First-principles data

[r²SCAN] CaPtO3 in P21/m, no. 11: unit-cell volume (Z = 6) = 345.6 Å³
[r²SCAN+D4] zirconium ditelluride in P-3c1, no. 165: conventional cell volume = 1404 Å³, number of formula units Z = 14
[r²SCAN] Ca2CuO3 in Immm: cell volume (Z = 2) = 148.7 Å³
[MACE-MPA-0 (machine-learned potential)] Ag3Tl2BiO6 in C2/m, no. 12: unit cell volume = 420.7 Å³, number of formula units Z = 2
[WC] ordered In1.5Ga0.5O3 in R3, no. 146: unit cell volume (hexagonal axes) = 364.6 Å³, number of atoms in the cell = 30
[rigid-ion Morse (force field)] scandium oxide in R-3, no. 148: conventional cell volume (hexagonal axes, 30 atoms) = 371.1 Å³
[HSE06+D3(BJ)] ordered BiInTe2.5S0.5 in Pm, no. 6: volume of the conventional unit cell = 293.6 Å³, number of atoms in the cell = 10
[r²SCAN] La2MgCu3Ge4 in P-4m2, no. 115: volume of the unit cell (Z = 1) = 190.7 Å³, volume per atom = 19.07 Å³
[r²SCAN] Mg3Pt3Al in Cmmm, no. 65: volume of the unit cell (Z = 4) = 476.3 Å³, volume per atom = 17.01 Å³
[HSE06+D3(BJ)] Ge2SSeTe2 in P3m1, no. 156: unit cell volume = 271.2 Å³, number of formula units Z = 2
[HISS] YTaGe in P4/nmm, no. 129: unit cell volume = 125.7 Å³, number of atoms in the cell = 6
[WC] SnS in Pm-3m: cell volume V = 41.87 Å³, number of atoms in the cell = 2
[r²SCAN] ZrV2NiSi2 in R-3m, no. 166: unit cell volume (hexagonal axes, Z = 3) = 298.2 Å³
[r²SCAN] epsilon-titanium monoxide: unit cell volume = 61.55 Å³, number of atoms in the cell = 6
[B1WC] CaAgAs in F-43m, no. 216: conventional cell volume (Z = 4) = 270.0 Å³
[r²SCAN] AlB2-type tantalum diboride: volume of the conventional unit cell (3 atoms) = 27.43 Å³
[r²SCAN+rVV10] Li2Tl2SiTe4 in Ibam, no. 72: unit-cell volume = 1101 Å³, number of atoms in the cell = 36, volume per atom = 30.58 Å³
[PET-OMat-S (machine-learned potential)] Ca3Hg2As4 in C2/m: cell volume V = 442.4 Å³, number of atoms in the cell = 18, volume per atom = 24.58 Å³
[LDA] zirconium monosilicide in F-43m, no. 216: volume of the conventional unit cell = 211.8 Å³, number of formula units Z = 4, volume per atom = 26.48 Å³
[PBEsol] Pt3PdNi4 in Pmm2, no. 25: volume of the conventional unit cell = 102.8 Å³, number of atoms in the cell = 8
[r²SCAN+rVV10] stannous fluoride in Cc, no. 9: unit-cell volume = 409.9 Å³, number of atoms in the cell = 24
[SG4] Bi2GeO5 in Cmc21: conventional cell volume = 460.9 Å³, number of formula units Z = 4, volume per atom = 14.40 Å³
[r²SCAN] FeNiP in P4/nmm, no. 129: unit cell volume = 68.16 Å³, number of atoms in the cell = 6
[MACE-MPA-0 (machine-learned potential)] RuLiZn2 in P4/mmm: volume of the unit cell (4 atoms) = 54.73 Å³, volume per atom = 13.68 Å³
[r²SCAN] TlLuO2 in R-3m: unit-cell volume (hexagonal axes, 12 atoms) = 194.6 Å³
[PBEsol] La6As3PSe2 in C2, no. 5: unit-cell volume (24 atoms) = 667.2 Å³
[PET-OMat-S (machine-learned potential)] Ni2AgCu4 in Imm2, no. 44: unit cell volume (Z = 2) = 172.3 Å³
[PBEsol] inverse Heusler Mn2CoAl (remark: doubtful): unit-cell volume (Z = 4) = 179.9 Å³
[r²SCAN] Mn2Be3B in P63/mmc, no. 194: unit cell volume = 100.1 Å³, number of formula units Z = 2
[r²SCAN] Ba5Cl2F8 in R3m, no. 160: unit cell volume (hexagonal axes) = 942.3 Å³, number of atoms in the cell = 45, volume per atom = 20.94 Å³
[PBEsol] KNiSbBr2Cl4 in C2: cell volume V (Z = 2) = 529.7 Å³
[optB88-vdW] LaMg in Imma, no. 74: volume of the conventional unit cell = 252.2 Å³, number of formula units Z = 4, volume per atom = 31.53 Å³